DFT results

[r²SCAN+rVV10] Na2PbPuSe4 (P2/m, no. 10): formation energy = -1.31 eV/atom
[r²SCAN+rVV10] Ba2IrIn (Cm, no. 8): formation energy = -0.31 eV/atom
[MACE-MPA-0 (machine-learned potential)] KCu4P3 (R-3m, no. 166): formation energy = -0.13 eV/atom
[r²SCAN+rVV10] Cu4WSe5 (P3, no. 143): formation energy = -0.27 eV/atom
[DFT (PBE)] rhombohedral cesium germanium bromide: formation energy = -1.14 eV/atom
[r2SCAN meta-GGA] Sr3Zn7Al2 (R-3m, no. 166): formation energy = -0.20 eV/atom
[r²SCAN+rVV10] BaGa2Se4 (I422, no. 97): formation energy = -1.27 eV/atom
[r²SCAN+rVV10] NaSn2As2 (R-3m, no. 166): formation energy = -0.33 eV/atom
[r2SCAN meta-GGA] Ba2OsC2 (Fmmm): formation energy = 0.08 eV/atom
[DFT (PBEsol)] LaRuSi3 (I4mm, no. 107): formation energy = -0.77 eV/atom
[BEEF-vdW, with its ensemble's spread] manganese distannide (MnSn2) (I4/mcm, no. 140): formation energy = 0.02 eV/atom [experiment: formation enthalpy = -27.4 kJ/mol (tetragonal, 298 K)]
[r2SCAN meta-GGA] Ti12Pt2Au4C9 (P-3m1, no. 164): formation energy = -0.85 eV/atom